Calculated properties

| crystal | symmetry | case | method | remark | result |
|---|---|---|---|---|---|
| monoclinic ZnMo2O7 | P21, No. 4 | electrons in the conduction band | HSE06 + spin-orbit coupling | - | peak thermoelectric power factor per relaxation time at 300 K 11 ×10¹⁰ W/(m K² s); peak thermoelectric power factor per relaxation time at 600 K 13 ×10¹⁰ W/(m K² s); peak thermoelectric power factor per relaxation time at 900 K 13 ×10¹⁰ W/(m K² s) |
| monoclinic Rb2KYF6 | - | valence-band holes | r2SCAN + spin-orbit coupling | The holes are so heavy that they may hop rather than move in bands, which the calculation assumes | peak thermoelectric power factor per relaxation time at 300 K 2.9 ×10¹⁰ W/(m K² s); peak thermoelectric power factor per relaxation time at 600 K 3.3 ×10¹⁰ W/(m K² s); peak thermoelectric power factor per relaxation time at 900 K 3.4 ×10¹⁰ W/(m K² s) |
| Cs2Te2 | Pbam | holes | HSE06 + spin-orbit coupling | - | peak relaxation-time-normalized power factor at 300 K with S at least 100 μV K⁻¹ in absolute value 5.3 ×10¹⁰ W/(m K² s) |
| orthorhombic antimony sulfobromide (SbSBr) | Pnma, No. 62 | valence-band holes | HSE06 + spin-orbit coupling | - | peak relaxation-time-normalized power factor at 300 K with S at least 100 μV K⁻¹ in absolute value 8.6 ×10¹⁰ W/(m K² s) |